compound	method	minimum atom–atom distance between film and substrate [angstrom]	interface dipole potential [eV]
orthorhombic Hf3AlN(010) deposited on trigonal Se(10-10)	r2SCAN+rVV10	2.58	-0.50
R-3m PtCoO2(01-12) on I-42d AgGaTe2(101)	r2SCAN+rVV10	1.97	0.265
F-43m GaSb(100) on Ima2 Sr2In2O5(100)	r2SCAN+rVV10	1.81	0.370
orthorhombic TiGe2(010) deposited on hexagonal MoS2(0001)	r2SCAN+rVV10	2.88	-0.0397
cubic FeCo(110) deposited on P-AuBr(001)	r2SCAN+rVV10	2.47	-0.518
cubic Ir3Ge7(110) deposited on tetragonal InGaSb2(100) [zincblende (110)]	r2SCAN+rVV10	2.46	0.17
Pm-3n Nb3Sn(110) on F-43m ZnS(110)	r2SCAN+rVV10	2.44	-0.723
D03 LaMg3(100) deposited on orthorhombic perovskite YScO3(100)	r2SCAN+rVV10	2.16	0.73